| Formula | Space group | Case | Functional | Formation energy at the VBM for charge state 0 [eV] | Formation energy at the VBM for charge state -1 [eV] |
|---|---|---|---|---|---|
| skutterudite cobalt triarsenide | No. 204 | Ge_As defect, in the growth that favours it most | r2SCAN with HSE06 band edges | -0.10 | -0.10 |